Computed values

Q: What does SevenNet-0 (machine-learned potential) give for the Co-Ni-Al compound CoNi₂Al₂ [Imm2] (remark: doubtful: it relaxed to a cell whose proportions differ from the given one's by over 8%)?
A: The unit cell volume is 122.2 Å³ and the number of atoms in the cell is 10.

Task: estimate the DFT (PBEsol) result for the magnesium aluminum nitride Mg₃AlN₃ [P6₃/mmc].
Answer: cell volume V (Z = 2) 191.9 Å³

Task: estimate the DFT (PBE) result for the vanadium nickel arsenide VNiAs [Pnma].
Answer: cell volume V (12 atoms) 157.0 Å³

Task: estimate the DFT (PBE) result for the Li-Ag compound LiAg [P6̄m2].
Answer: cell volume V (Z = 1) 33.41 Å³

Task: estimate the rSCAN result for the aluminum oxide Al₂O₃ [Cmc2₁].
Answer: unit-cell volume 261.4 Å³ and number of formula units Z 4

Q: What does DFT (r2SCAN) give for the nickel platinum antimonide Ni₂PtSb [P4/mmm]?
A: The volume of the conventional unit cell (Z = 1) is 55.92 Å³ and the volume per atom is 13.98 Å³.

Task: estimate the PET-OMat-S (machine-learned potential) result for Cs2NaYCl6 [Fm-3m].
Answer: cell volume 1296 Å³ and number of formula units Z 4

Q: What does PET-MAD-S 1.6 (machine-learned potential) give for cubic Na₂MoO₄?
A: The unit cell volume is 742.4 Å³, the number of atoms in the cell is 56 and the volume per atom is 13.26 Å³.

Task: estimate the DFT (PBE) result for rock-salt LiBr [Fm-3m].
Answer: unit cell volume 167.3 Å³ and number of formula units Z 4

Task: estimate the MACE-MPA-0 (machine-learned potential) result for the Ta-Pd compound TaPd [P4/mmm].
Answer: conventional cell volume (2 atoms) 32.63 Å³

Q: What does rev-vdW-DF2 give for the Zr-Zn-Co-Al compound ZrZnCoAl [F4̄3m]?
A: The unit cell volume is 236.7 Å³ and the number of formula units Z is 4.

Task: estimate the MACE-MPA-0 (machine-learned potential) result for bcc Hg.
Answer: unit cell volume (2 atoms) 59.44 Å³

Q: What does PET-OMat-S (machine-learned potential) give for GeSnSSe [P4/mmm]?
A: The unit cell volume is 96.32 Å³, the number of formula units Z is 1 and the volume per atom is 24.08 Å³.

Task: estimate the hybrid DFT (HSE06) result for LaAuO2 [R-3m].
Answer: cell volume (hexagonal axes, 12 atoms) 231.8 Å³

Task: estimate the DFT (r2SCAN) result for NaTl-type LiZn.
Answer: conventional cell volume 227.9 Å³ and number of formula units Z 8

Task: estimate the DFT (r2SCAN) result for the sodium lithium vanadium oxide NaLiV₂O₆ [C2].
Answer: unit cell volume 516.8 Å³ and number of formula units Z 4